| compound | space group | expt. | functional | enthalpy of formation [eV per atom] |
|---|---|---|---|---|
| orthorhombic titanium selenide TiSe | Pnma, #62 | TiSe (phase not stated): formation enthalpy = -222 kJ/mol (298.15 K, provisional value, uncertainty 42 kJ/mol, phase homogeneity range uncertain, calorimetry) | r2SCAN meta-GGA | -1.27 |